InGaAs (In content 31.25%)/GaAs interface grown on In$_{0.3125}$Ga$_{0.6875}$As(001)
functional: HSE06 + spin-orbit coupling
conduction-band offset (second layer minus the first layer): 0.236 eV
valence-band offset (first layer minus the second layer): -0.0753 eV
calculated band gap E$_g$ of the first layer: 0.793 eV
calculated band gap E$_g$ of the second layer: 0.954 eV

In$_{0.75}$Al$_{0.25}$As$_{0.625}$Sb$_{0.375}$/InAlSb (In content 12.5%) interface grown on InAs(001)
functional: HSE06 + spin-orbit coupling
conduction-band offset (second layer minus the first layer): 0.873 eV
valence-band offset (first layer minus the second layer): -0.073 eV
calculated band gap E$_g$ of the first layer: 0.515 eV
calculated band gap E$_g$ of the second layer: 1.315 eV

In$_{0.125}$Al$_{0.8125}$Ga$_{0.0625}$As$_{0.4375}$P$_{0.5625}$/In$_{0.25}$Al$_{0.75}$As$_{0.5}$P$_{0.5}$ interface grown on AlAs$_{0.5}$P$_{0.5}$(001)
functional: HSE06 + spin-orbit coupling
conduction-band offset (second layer minus the first layer): 0.0137 eV
valence-band offset (first layer minus the second layer): -0.117 eV
calculated band gap E$_g$ of the first layer: 2.02 eV
calculated band gap E$_g$ of the second layer: 1.91 eV

In0.5625Al0.4375Sb/InAs0.5Sb0.5 on In0.5625Al0.4375Sb(001)
functional: HSE06 + spin-orbit coupling
remark: a layer has next to no gap
conduction-band offset (second layer minus the first layer): -0.902 eV
valence-band offset (first layer minus the second layer): 0.014 eV
calculated band gap E$_g$ of the first layer: 0.883 eV
calculated band gap E$_g$ of the second layer: -0.005 eV